Formula	Symmetry	Case	Method	Remark	Result
Rh2PdZn3	#123	-	DFT-LDA	doubtful: it includes the strain energy of another functional's geometry	enthalpy of formation -0.46 eV/atom
BSc3N4	#44	-	GAM	-	enthalpy of formation -0.70 eV/atom
LaY2ZrN4	#10	-	r2SCAN meta-GGA	-	wavelength of the reflectance dip 720 nm; reflectance at the dip minimum 2 %
K3TaS4	#215	-	SOGGA	-	enthalpy of formation -1.13 eV/atom
Y3Mg4Cu4	#71	-	r2SCAN meta-GGA	-	NN Mg–Cu separation 2.63 Å; NN Y–Cu separation 2.89 Å
CaPd9Sn2	P4/mmm	-	r2SCAN meta-GGA	-	interband ε2 at 3 eV 11; interband ε2 at 5 eV 6.3
RhTe6Cl3	R-3c	-	perturbation theory (r²SCAN)	-	ion-clamped dielectric constant passed to AMSET 9.1
Ca3IrO6	#148	-	r2SCAN meta-GGA	-	bulk modulus K 115 GPa
Co4RhAl5	P4/mmm	-	r2SCAN meta-GGA	-	bulk modulus K 189 GPa
Sr3Te2S	I4/mmm	F on S's site, in the growth that favours it most	r²SCAN+rVV10 with HSE06 band edges	further charges may be stable	formation energy with the Fermi level at midgap -0.18 eV
Li3Ni4FeO8	#2	-	HSE06 hybrid DFT	-	calculated bandgap energy 1.59 eV
TlHgSe(001) surface	#12	-	r2SCAN meta-GGA	-	surface energy γ 0.17 J/m2
Ni3Cu2Ga2	C2/m	-	r2SCAN meta-GGA	-	CIE L* 81; CIE a* 0.00; b* (CIELAB color) 7; metric chroma C*ab 7
Ti4GeSiN2	P-6m2	-	r2SCAN meta-GGA	-	ρλ along the worst axis 26.4 ×10⁻¹⁶ Ω m²
V2OF5	#1	-	r²SCAN+U	-	hydrostatic pressure coefficient of the energy gap -24.0 meV/GPa; calculated dE_g/d ln V 0.56 eV; calculated aV (lowest direct gap) 0.65 eV; d ln μ/d ln V of the magnetic moment μ 0.04; B 23.1 GPa
cubic ZrRu (110) contact to rhombohedral GaBO3 (10-11)	-	-	r²SCAN+rVV10 with HSE06 band edges	this method failed a lab check: a barrier's change between two metals on one substrate	Schottky barrier to the conduction band 1.76 eV; Schottky barrier to the valence band 4.55 eV